Task: estimate the BEEF-vdW result for ilmenite-type calcium stannate (+0.75% shear strain between [1-100] and [11-20]).
Answer: median optical excitation energy 8.771 eV

Q: What does TASK give for Mg2Hg3S5 (space group I-4m2)?
A: The median optical excitation energy is 6.405 eV.

Q: What does GAM give for As1 Li1 S1 Se1 (space group Cm) (+1% biaxial strain in the (100) plane)?
A: The median optical excitation energy is 1.713 eV.

Task: estimate the r²SCAN result for Ba1 Cd1 O2 (space group P4/nmm).
Answer: median optical excitation energy 7.237 eV

Task: estimate the r²SCAN result for potassium niobate (space group Pm-3m) (-0.5% uniaxial strain along [001]).
Answer: median optical excitation energy 5.538 eV, strain energy 0.466 meV/atom and uniaxial stress (tension positive) -2.051 GPa

Q: What does r2SCAN+rVV10 give for As1 Ga4 P1 Sb2 (space group Amm2) (at 0.5 GPa)?
A: The median optical excitation energy is 3.777 eV.

Task: estimate the LDA result for Ba5Sb2OSe (space group P4/mmm).
Answer: median optical excitation energy 3.088 eV and directionally averaged hole effective mass (harmonic mean) 0.211 m_e

Q: What does HSE06 give for Hg2 Mg1 S3 (space group Cm) (Cm order)?
A: The median optical excitation energy is 6.292 eV and the energy per atom referenced to the Cc atomic arrangement is 2.017 meV/atom.

Task: estimate the Hartree-Fock result for As1 B3 In1 Sb3 (space group Amm2) (remark: doubtful).
Answer: median optical excitation energy 10.46 eV

Task: estimate the HSE06+BSE result for Ni2In-type SrF2 (space group P63/mmc) (at 12 GPa).
Answer: median optical excitation energy 12.84 eV

Q: What does r²SCAN give for As2 La1 Na3 (space group P-3m1)?
A: The median optical excitation energy is 3.454 eV.

Q: What does rev-vdW-DF2 give for InBiSb2S3Te3 (space group Cm) (Cm order with 67% unlike pairs)?
A: The median optical excitation energy is 1.763 eV and the energy per atom referenced to the Pm atomic arrangement is -1.227 meV/atom.

Task: estimate the PBEsol result for Pb2 S6 Sn3 Zn1 (space group C2/m) (on the lattice of Pb2CdSn3S6).
Answer: median optical excitation energy 2.653 eV

Task: estimate the PBEsol result for LiHfRhPb (space group F-43m).
Answer: median optical excitation energy 3.022 eV

Q: What does r²SCAN give for ZrSeTe (space group I212121)?
A: The median optical excitation energy is 3.831 eV.

Q: What does r2SCANh give for As1 B2 P1 (space group P-4m2)?
A: The median optical excitation energy is 6.705 eV.

Q: What does r²SCAN give for KCO2H (space group Cmcm) (-1% biaxial strain in the (100) plane)?
A: The median optical excitation energy is 13.11 eV, the strain energy is 0.490 meV/atom and the avg. in-plane stress (+ = tension) is -0.332 GPa.